DFT results

Crystal  Symmetry  Case  Functional  Remark  Result  expt.
Al(111)/ZnPdF6(01-12) interface  -  -  r2SCAN+rVV10 with HSE06 band edges  this method failed a lab check: a barrier's change between two metals on one substrate  n-type Schottky barrier 0.852 eV; p-type Schottky barrier 3.05 eV  -
Cs2PbTa6Cl18  R-3  -  r²SCAN  -  E_hull 0.0 meV/atom; cohesive energy of the solid 4.45 eV per atom; density 5.23 g/cc; E_form (SOC) -1.646 eV per atom  -
CsSbCl4  C2/m  -  r2SCAN+rVV10 shifted to the HSE06 gap  -  principal refractive index at 589 nm (axis inclined 56° to c) 1.90; real part of the refractive index at 589 nm with the electric field 30° off the a axis 2.03; refractive index for 589 nm light polarised parallel to the b-axis 2.06  -
Ba5AgZn4  P4/mmm  -  PBEsol  -  K0 25 GPa  -
AgNiCo4S8  F-43m  -  r²SCAN  -  net magnetization 0.0 μ_B/atom  -
Hf3Co2Ru  P4/mmm  -  r²SCAN  -  K0 169 GPa  -
a-Zn0.4In0.28Hf0.18Ge0.14O1.46  -  -  r2SCAN with HSE06's shift  a learned potential made the glass  refractive index at 633 nm 2.019  -
SrPd  Cmcm  -  r2SCAN+SOC  The undoped crystal's own electrons and holes change the coefficient by 10 μV/K or more up to 10²¹ per cm³ at 300 K, up to 10²¹ at 600 K and up to 10²¹ at 900 K, and the second set's often at heavier doping and lower temperature too. Those values, of which some even have their sign reversed, hang on the overlap, and on giving electrons and holes the same relaxation time  intrinsic Seebeck coefficient along the c axis at 300 K -4 μV K⁻¹; intrinsic Seebeck coefficient along the c axis at 600 K -16 μV K⁻¹; intrinsic Seebeck coefficient along the c axis at 900 K -15 μV K⁻¹  -
BaSr2Ga2Al3  P63/mmc  -  r²SCAN  -  ratio of absorption cross-section to particle volume for a small sphere suspended in water at wavelengths of 400 to 700 nm 16 μm²/μm³; ratio of absorption cross-section to particle volume for a small sphere suspended in water at wavelengths of 700 to 1350 nm 5.5 μm²/μm³  -
Sn2TeS6  P-31m  free carriers (electrons)  r2SCAN+SOC  The undoped crystal's own electrons and holes change the coefficient by 10 μV/K or more up to 10¹⁸ per cm³ at 900 K, and the second set's often at heavier doping and lower temperature too. Those values hang on the gap, and on giving electrons and holes the same relaxation time. r2SCAN usually makes a gap too narrow. HSE06 gives these bands a gap of 1.36 eV  maximum power factor per unit relaxation time (PF/τ) for Seebeck magnitudes ≥ 100 μV/K at 300 K 18 ×10¹⁰ W/(m K² s)  -
NiZnGa  Amm2  -  r²SCAN  -  density of states at the Fermi energy 0.39 per eV per atom  -
Sc4ZnGaO  Cmcm  -  r²SCAN  -  formation energy from the elements -1.2 eV per atom  -
Ni7AlSi2  I4/mmm  -  r²SCAN  -  Ni 3d PDOS at EF (states/eV/Ni atom) 0.35; Al 3p PDOS at EF (states/eV/Al atom) 0.20; Si 3p PDOS at EF (states/eV/Si atom) 0.24  -
TiSnGeO6  P-31c  -  r²SCAN  -  average on-site force constant of Ti 355 N/m; average on-site force constant of Sn 338 N/m; average on-site force constant of Ge 411 N/m; average on-site force constant of O 245 N/m  -
La2CuO4  Cmce  -  r²SCAN  -  bulk-to-shear modulus ratio 2.09; longitudinal elastic wave velocity (vl) 5.60 km/s; transverse sound velocity 3.03 km/s; average speed of sound 3.38 km/s; ΘD 421 K; κ_min 1.1 W/m-K  longitudinal speed of sound = 5.04 km/s (dense ceramic), transverse speed of sound = 3.25 km/s (orthorhombic, single crystal, average derived from single-crystal elastic constants, resonant ultrasound), Debye temperature = 460 K (ceramic, calorimetric, low-temperature specific heat)
PbMnO(BO3)  Pnma  -  r2SCAN+U  -  formation energy from the elements -2.1 eV per atom  -
Pd4AgAuSn2  P4/mmm  1:1 superlattice  PET-MAD-S 1.6 (machine-learned potential)  -  K0 123 GPa  -
La4Bi2S9  Pnma  Mg at the La position, 4c position, (x, y, z) = (0.32, 0.25, 0.27)  HSE06  -  E(+/-) - E_VBM 0.46 eV; E_CBM - E(+/-) 1.25 eV  -
Li2BaSiSe4  I-42m  carriers: holes  PBEsol, with HSE06's band energies  -  hole mobility μh along the most favorable axis, calculated with full matrix elements 37 cm² V⁻¹ s⁻¹; μp in the basal plane of a uniaxial (tetragonal, trigonal or hexagonal) crystal 37 cm² V⁻¹ s⁻¹; c-axis hole mobility (tetragonal, trigonal or hexagonal crystal) 26 cm² V⁻¹ s⁻¹; μ(m*_DOS/m0)^(3/2) for holes 21 cm² V⁻¹ s⁻¹; hole momentum relaxation time 14 fs; absolute value of the Seebeck coefficient S at p = 10¹⁸ cm⁻³ (p-type, same model) 420 μV K⁻¹  -
Cs2TcBr2Cl4  C2/m  -  HSE06  -  calculated minimum vertical gap between the valence and conduction bands 3.15 eV  -
ordered CsZn0.5Cd0.5As  P-4m2  -  PET-OMat-S (machine-learned potential)  -  formation energy from the elements -0.4 eV per atom  -
ScSnSbO6  P42nm  -  r²SCAN  -  V/N 12 A^3/atom  -
ErZnTl  P63/mmc  -  r²SCAN  -  reflectivity (450 nm) 50 %; reflectivity (550 nm) 48 %; reflectivity (633 nm) 55 %; reflectivity (650 nm) 57 %  -
GdNpRu2  P4/mmm  -  r²SCAN  -  ρλ along the worst axis 13.0 ×10⁻¹⁶ Ω m²; spin polarization of the current -25 %  -
corundum-type Mg4Ta2O9  P-3c1  positive charge carriers (holes)  r2SCAN+SOC  -  S at carrier concentration 1e+18 cm⁻³ and T = 300 K 708 μV K⁻¹; S at carrier concentration 1e+19 cm⁻³ and T = 300 K 510 μV K⁻¹; S at carrier concentration 1e+20 cm⁻³ and T = 300 K 319 μV K⁻¹; S at carrier concentration 1e+21 cm⁻³ and T = 300 K 155 μV K⁻¹  -
Hf2Ge  P-62m  -  r²SCAN  -  closest Hf–Ge contact distance 2.65 Å  -
AgFe2I2Br6  P-1  -  r2SCAN+U+rVV10  -  n-type DOS effective mass 3.8 m0; effective density of states in the conduction band at 300 K 1.9e+20 cm⁻³; energy separation to the next conduction band of the same spin 0.24 eV; hole effective mass 0.43 m0; hole density-of-states effective mass 4.3 m0; Nv at 300 K 2.3e+20 cm⁻³  -
perovskite LiEuH3  -  -  r²SCAN  -  closest Li–H contact distance 1.86 Å; closest Eu–H contact distance 2.63 Å  -
ordered Ga0.5Al0.5P0.25Sb0.75  C2  same cell size and shape as Ga2Al2AsSb3  r²SCAN  -  average nearest-neighbor distance ⟨dNN⟩ 2.520 Å; average distance from the P site to its 4 nearest neighbors 2.429 Å  -
BaPd2AuP  P4/nmm  -  r²SCAN  -  formation energy from the elements -0.8 eV per atom  -
C6H6Br3N  P21/m  -  r2SCAN+rVV10  without LO-TO splitting  maximum zone-center phonon frequency (no LO-TO splitting) 3214 cm⁻¹  -
Na3FeS3  P21/c  temperature: 300 K  r²SCAN  -  phononic part of the thermal conductivity 0.89 W/m-K; κ_lat without phonon-isotope scattering 0.89 W/m-K; phonon thermal conductivity κph in grains of size 100 nm 0.80 W/m-K; lattice heat diffusivity 0.50 mm²/s; constant-volume volumetric heat capacity ρc_v 1.76 MJ/(m³ K); anharmonic phonon linewidth as a percentage of phonon frequency (weighted by heat capacity) 4.7  -